Calculated properties

Calculations on Lu5IrPb2 (space group I4/mcm, No. 140) with r2SCAN meta-GGA (remark: the magnetic order is undecided) yield a magnetic moment of 0.00 μB per formula unit.
With r2SCAN meta-GGA, we obtain for ZrOsP (space group Pnma, No. 62) a total magnetic moment of 0.00 μB/formula unit.